At the r2SCAN+rVV10 shifted to the HSE06 gap level, C13H12N2O2 (P-1, No. 2) shows an onset of direct absorption at 1 per μm of 3.58 eV, a theoretical onset above band gap of 0.07 eV, an onset of direct absorption at 10 per μm of 4.02 eV, a direct absorption at 589 nm of 0.00 per μm and an efficiency of an ideal solar cell 0.5 μm thick by direct absorption of 0.9 %.

At the LDA level, TiIr3 (P63/mmc) shows a density of states within about 0.2 eV of the Fermi level of 0.864 states/eV per atom.

According to r²SCAN, ordered CdHf0.5Zr0.5N2 (Imma, No. 74) (ordered, space group Imma, 62% unlike pairs) has a formation energy of -0.82 eV/atom.

According to r2SCAN+D3(BJ), KRbPdO2 (C2/m) (remark: doubtful: it includes the strain energy of another functional's geometry) has an energy of mixing from Rb2PdO2 and K2PdO2 in the Immm structure of 6.653 meV/atom.